Calculated properties

| Formula | Space group | Theory | Result |
|---|---|---|---|
| Er-Rh-Al compound ErRhAl | Pnma | GGA-PBE | cell volume (Z = 4) 226.6 Å³ |
| Na2SnPbI6 (sodium tin lead iodide) | P4/mmm | GGA-PBEsol | cell volume (10 atoms) 468.0 Å³ |
| Li2NpCl6 | P42/mnm | r²SCAN+U | cell volume (18 atoms) 437.8 Å³ |
| Cs2Co3CrF12 (cesium cobalt chromium fluoride) | R-3m | r²SCAN+U | cell volume (hexagonal axes, 54 atoms) 838.6 Å³ |
| HfN (hafnium nitride) | P6_3/mmc | GGA-PBE | cell volume 48.96 Å³; number of atoms in the cell 4; volume per atom 12.24 Å³ |
| Cs2HgSe | Pm-3m | GGA-PBEsol | cell volume 639.1 Å³; number of formula units Z 4 |
| Ca2Ta2O7 (calcium tantalum oxide) | C2/m | r²SCAN | cell volume 352.5 Å³; number of formula units Z 2 |
| Ba2ZrSnO6 (barium zirconium tin oxide) | P4/mmm | GGA-PBE | cell volume 149.4 Å³; number of formula units Z 1 |
| Ta-Mo compound TaMo | Cmmm | r²SCAN | cell volume 66.75 Å³; number of atoms in the cell 4 |
| rock-salt NbC | Fm-3m | GGA-PBEsol | cell volume (Z = 4) 89.43 Å³ |
| SnSiO4 | P21 | MACE-MPA-0 (machine-learned potential) | cell volume 225.0 Å³; number of formula units Z 2 |
| Zn2MnBa2As2O2 | I4/mmm | r²SCAN | cell volume (18 atoms) 347.6 Å³ |
| Mg-Rh-Al compound MgRh2Al | P4/mmm | r²SCAN | cell volume (4 atoms) 55.13 Å³; volume per atom 13.78 Å³ |
| TlScZrS6 (thallium scandium zirconium sulfide) | C2/m | r²SCAN | cell volume (36 atoms) 804.6 Å³ |
| Zr-Pt-Cu compound Zr4PtCu | I422 | r²SCAN+rVV10 | cell volume (Z = 2) 233.9 Å³; volume per atom 19.49 Å³ |
| Pr3PtP2 (praseodymium platinum phosphide) | Cmcm | r²SCAN | cell volume (Z = 4) 625.4 Å³ |